Calculated properties

Within r2SCAN meta-GGA, Hg₂MgPbF₈ (P2/m, no. 10) is found to have a mean electron mass of 1.50 electron masses.

Within r2SCAN meta-GGA, Rb2KF3 (Immm) is found to have a mean electron mass of 0.51 electron masses.

α-AlCaF₅ was studied in r2SCAN meta-GGA, where its mean electron mass equals 0.58 electron masses.

Within DFT (PBEsol), AlInCuLiTeS₃ (P1, no. 1) is found to have a mean electron mass of 0.22 electron masses.

h-MgO (P6₃/mmc, no. 194) was studied in r2SCAN meta-GGA, where its mean electron mass equals 0.38 electron masses.

Experimentally, Si (phase not stated) has an electron mass of 0.19 m_e (lowest value of the anisotropic mass). Si (Imma, no. 74) was studied in r2SCAN meta-GGA, where its mean electron mass equals 0.32 electron masses.

Al₄ScN₅ (I4/m, no. 87) was studied in DFT (PBEsol), where its mean electron mass equals 0.46 electron masses.

Within r2SCAN meta-GGA, CuKF₅ (Immm, no. 71) is found to have a mean electron mass of 0.83 electron masses.

Within DFT-LDA, BaSr₄S₅ (I4/mmm, no. 139) is found to have a mean electron mass of 0.41 electron masses.

Within r²SCAN+rVV10, C8H2Cl2O4Zn (P21/c) is found to have a mean electron mass of 4.50 electron masses.

Eu₂Ba₃Si₂N₆ (C2/c, no. 15) was studied in r2SCAN meta-GGA, where its mean electron mass equals 1.60 electron masses.

MoPaSrO₆ (P-31c, no. 163) was studied in r2SCAN meta-GGA, where its mean electron mass equals 2.10 electron masses.